Calculated properties

## Bi₄InLa₂ in No. 115
r²SCAN+rVV10 results
La-5d N(EF) per eV per La atom: 0.34
La-4f N(EF) per eV per La atom: 0.062
In-5s N(EF) per eV per In atom: 0.11
In-5p N(EF) per eV per In atom: 0.079
Bi-6s N(EF) per eV per Bi atom: 0.021
Bi-6p N(EF) per eV per Bi atom: 0.17

## VMgO₃ in No. 63, -1% uniaxial strain along [001]
r²SCAN+SOC results
net magnetic moment μ: 0.20 μB per atom

## PtGeSe in No. 29, Br on the Se site (Br_Se), in the growth that favours it most
r²SCAN with HSE06 band edges results
remark: further charges may be stable
formation energy at the VBM for charge state +1: 0.32 eV
formation energy at the VBM for charge state 0: 1.17 eV

## AuMg₄Ca in No. 51
DFT-r2SCAN results
imaginary part of the interband dielectric function at 0.5 eV: 96
imaginary part of the interband dielectric function at 0.75 eV: 48
imaginary part of the interband dielectric function at 1 eV: 35
imaginary part of the interband dielectric function at 1.25 eV: 28
imaginary part of the interband dielectric function at 1.5 eV: 29
imaginary part of the interband dielectric function at 2 eV: 14

## CrSc₂TeO₈ in No. 65, at 600 K
DFT-r2SCAN results
lattice thermal conductivity κL in the a direction: 8.7 W/m·K
κL,b: 6.2 W/m·K
κ_lat (c axis): 10 W/m·K

## Bi₃SbSe₆ in No. 11
r²SCAN+D4 results
D_calc: 6.88 g/cm^3
decomposition energy ΔEd (compound minus competing phases): 22 meV per atom

## Li4PoO5 in P-1
r²SCAN shifted to the HSE06 gap results
energy at which direct absorption first reaches 1 per micrometre: 3.26 eV
computed onset energy in excess of the band gap Eg: 0.26 eV
energy at which direct absorption first reaches 10 per micrometre: 3.54 eV
α at 589 nm (direct transitions only): 0.00 per μm
ideal solar cell efficiency for a 0.5 μm thick absorber with direct absorption only: 2.3 %

## Al₂Pd₅U in No. 139
DFT-PBEsol results
λep (minority spin): 0.14
spin-resolved λtr for the minority channel: 0.15